Computed values

DFT (r2SCAN) run on Ba/CdSe(10-10) finished: interface energy = -4.34 J/m²
DFT (r2SCAN) run on HfTiFe4 [F-43m] finished: log moment slope with log volume = 1.11, hydrostatic bulk modulus = 150 GPa
r2SCAN+rVV10 run on Tl3IBr2 [P-3m1] finished: electron density of states mass = 0.66 m_e, effective density of conduction states at 300 K = 1.4e+19 per cm³, distance to the next conduction band = 1.58 eV, hole mass = 0.42 m_e, hole density of states mass = 0.83 m_e, effective density of valence states at 300 K = 1.9e+19 per cm³
DFT (r2SCAN) run on scheelite-type CaZnF4, evaluated at temperature T = 300 K finished: frequency below which heat is carried (50%) = 55 cm-1, frequency below which heat is carried (90%) = 237 cm-1
r2SCAN+U run on MgFe2O4 (magnesium ferrite) [Cmcm] finished: rms displacement along one axis at 0 K (Mg) = 0.059 Å, rms displacement along one axis at 0 K (Fe) = 0.039 Å, rms displacement along one axis at 0 K (O) = 0.053 Å
DFT (r2SCAN) run on LaRuGa2 [P21/m] finished: plasma frequency = 2.94 eV, rms Fermi velocity = 4.02 ×10⁵ m/s, resistivity times mean free path = 24.5 ×10⁻¹⁶ Ω m², lowest plasma frequency = 2.72 eV, highest plasma frequency = 3.05 eV, resistivity times mean free path along best axis = 23.9 ×10⁻¹⁶ Ω m²
r2SCAN+rVV10 run on MgGeN2 (magnesium germanium nitride) [Pca2_1] finished: lattice thermal conductivity in its best direction at 300 K by the Boltzmann equation in r2SCAN = 49.49 W/(m K)
DFT-PBEsol run on Nb3Cr3Ge2 [R32] finished: density of states within about 0.2 eV of the Fermi level = 0.520 states/eV per atom